First-principles data

r2SCAN predicts that AlNpF₆ in Fm3̄m, #225 has a conventional cell volume of 560.3 Å³, a number of formula units Z of 4 and a volume per atom of 17.51 Å³.